Q: What does DFT-PBEsol give for CaMg$_3$Ti$_4$O$_{12}$ (space group No. 6)?
A: The unit-cell volume (20 atoms) is 203.3 Å³ and the volume per atom is 10.16 Å³.

Q: What does DFT-PBEsol give for CeCu2Sn2 (space group I4/mmm, #139)?
A: The unit-cell volume (Z = 2) is 205.0 Å³.

Q: What does MACE-MPA-0 (machine-learned potential) give for Fe$_4$Ni (space group No. 12)?
A: The unit cell volume (Z = 2) is 117.9 Å³.

Task: estimate the r²SCAN+rVV10 result for Tl$_2$SrInCl$_5$ (space group No. 36).
Answer: conventional cell volume 1234 Å³, number of atoms in the cell 36 and volume per atom 34.28 Å³

Q: What does MEAM (force field) give for CSi$_4$ (space group No. 44)?
A: The unit-cell volume is 322.5 Å³ and the number of atoms in the cell is 20.

Q: What does DFT-PBEsol give for Ni2AgTe4 (space group Fd-3m)?
A: The unit cell volume is 1328 Å³ and the number of formula units Z is 8.

Q: What does r²SCAN+rVV10 give for CaY$_2$O$_2$ (space group No. 139)?
A: The cell volume is 260.5 Å³ and the number of formula units Z is 2.

Task: estimate the DFT (r2SCAN) result for Sc$_3$WRe$_5$ (space group No. 74).
Answer: conventional cell volume 624.6 Å³ and number of atoms in the cell 36

Task: estimate the r²SCAN, at 300 K with vibrations result for calcium metagermanate perovskite (space group No. 62).
Answer: unit cell volume (Z = 4) 209.8 Å³

Task: estimate the DFT-PBE result for K2WAuF6 (space group Fm-3m).
Answer: volume of the conventional unit cell (40 atoms) 966.5 Å³

Q: What does PET-MAD-S 1.6 (machine-learned potential) give for K$_2$MgGeS$_4$ (space group No. 121)?
A: The conventional cell volume is 383.2 Å³ and the number of atoms in the cell is 16.

Task: estimate the r²SCAN+rVV10 result for GaS2 (space group P21/c).
Answer: unit cell volume 841.7 Å³ and number of formula units Z 12

Task: estimate the DFT (r2SCAN) result for Ti$_6$AlIn$_2$N$_3$ (space group No. 12).
Answer: conventional cell volume (24 atoms) 334.4 Å³ and volume per atom 13.94 Å³

Task: estimate the EAM (force field) result for PtFe (space group No. 12).
Answer: unit cell volume 101.7 Å³ and number of atoms in the cell 8

Task: estimate the r²SCAN+rVV10 result for Sc4N2S3 (space group C2/m).
Answer: volume of the unit cell (Z = 2) 311.0 Å³

Task: estimate the r²SCAN+rVV10 result for CrSe2 (space group P-3m1).
Answer: unit cell volume 60.75 Å³ and number of formula units Z 1

Q: What does DFT-PBEsol give for Nb$_2$Ni$_3$ (space group No. 12)?
A: The cell volume (10 atoms) is 132.1 Å³ and the volume per atom is 13.21 Å³.

Task: estimate the DFT (r2SCAN) result for TaRu2 (space group P6422).
Answer: volume of the conventional unit cell 137.5 Å³ and number of atoms in the cell 9

Q: What does PBE+D3 give for Ga4AlSb5 (space group I-4)?
A: The cell volume (20 atoms) is 595.9 Å³ and the volume per atom is 29.80 Å³.

Q: What does DFT (r2SCAN) give for K$_2$CrReO$_6$ (space group No. 225)?
A: The unit cell volume is 461.6 Å³ and the number of atoms in the cell is 40.

Q: What does PET-OMat-S (machine-learned potential) give for NbW2Mo4 (space group Fmmm)?
A: The conventional cell volume is 454.2 Å³ and the number of formula units Z is 4.

Task: estimate the DFT-PBEsol result for ZnY$_3$N (space group No. 47).
Answer: volume of the conventional unit cell (Z = 1) 104.6 Å³ and volume per atom 20.93 Å³

Task: estimate the AM05 result for silver tantalate (AgTaO$_3$) (space group No. 167).
Answer: cell volume V (hexagonal axes) 361.2 Å³, number of atoms in the cell 30 and volume per atom 12.04 Å³

Task: estimate the DFT (r2SCAN) result for Nb$_5$MoBiSb (space group No. 25).
Answer: volume of the unit cell 147.2 Å³, number of atoms in the cell 8 and volume per atom 18.40 Å³